Within HSE06, La4GeS3 (space group R-3m) is found to have a calculated electronic band gap of 0.00 eV. Sc3AgNa2Se6 (space group P-31m) was studied in r²SCAN+rVV10, where its calculated electronic band gap equals 1.37 eV. monoclinic MoY2O6 was studied in DD-RSH-CAM with spin-orbit coupling, where its calculated electronic band gap equals 4.53 eV. Al2Ga4As3Sb3 (space group P3m1) (under biaxial strain of +3% in the (0001) plane, other dimensions fixed) was studied in HSE06, where its calculated electronic band gap equals 0.15 eV. ZnPt6Fe (space group P4/mmm) was studied in HSE06, where its calculated electronic band gap equals 0.00 eV. NpUCe2N6 (space group P21/c) was studied in HSE06, where its calculated electronic band gap equals 1.04 eV. Within r2SCAN, TlSn2SbO8 (space group Cmmm) is found to have a calculated electronic band gap of 0.88 eV. CuSrTeF (space group P4/nmm) was studied in HSE06, where its calculated electronic band gap equals 2.54 eV. RbTe (space group P-62m) (at 2 GPa) was studied in vdW-DF-C09, where its calculated electronic band gap equals 0.24 eV. The (100) surface of BiAu2Pd2 (space group P4/mbm) (14.5 Å thin film) was studied in HSE06, where its calculated electronic band gap equals 0.00 eV. Within DD-RSH-CAM, NbHf2AlO8 (space group I-4m2) (biaxial ε∥ = -2.4%, (001) plane) is found to have a calculated electronic band gap of 5.14 eV. Within optB86b-vdW, C2H6N10O2 (space group P-1) (biaxial ε∥ = +1%, (001) plane) is found to have a calculated electronic band gap of 3.42 eV. Within DD-r²SCANH, C7H5IO2 (space group P21) is found to have a calculated electronic band gap of 4.08 eV. Within PBEsol+D3(BJ), Sb2Ga2SSe5 (space group P-3m1) (+0.5% uniaxial strain along [11-20]) is found to have a calculated electronic band gap of 0.00 eV. Ga2Tl3Na3N6 (space group P-6) (at the lattice parameters of Na3In3Ga2N6) was studied in revTPSS, where its calculated electronic band gap equals 0.00 eV. Within HSE06, BNH2F2 (space group Cmc21) is found to have a calculated electronic band gap of 9.93 eV. Within HSE06, C10H12CuN8O (space group P-1) is found to have a calculated electronic band gap of 3.22 eV. Within HSE06, K2IrCl4F2 (space group I4/mmm) is found to have a calculated electronic band gap of 1.77 eV. MoZr2C (space group P-6m2) was studied in optB88-vdW, where its calculated electronic band gap equals 0.00 eV. Within PBEsol+SOC, PdAu2Cr (space group P4/mmm) is found to have a calculated electronic band gap of 0.00 eV. Within HSE06, B6As5Sb (space group Pm) is found to have a calculated electronic band gap of 1.54 eV. geikielite (TiMgO3) (space group R-3) (biaxial ε∥ = +3%, (11-20) plane) was studied in PBEsol+U, where its calculated electronic band gap equals 3.89 eV. In the lab, unstrained TiMgO3 (geikielite, R-3) shows a band gap of 3.7 eV. ordered HfPtS1.5Se2.5 (space group P3m1) (under 2 GPa pressure) was studied in HSE06+D3(BJ), where its calculated electronic band gap equals 0.46 eV. Ba4Zr3O10 (space group I4/mmm) was studied in an optimally tuned hybrid with spin-orbit coupling, where its calculated electronic band gap equals 5.33 eV.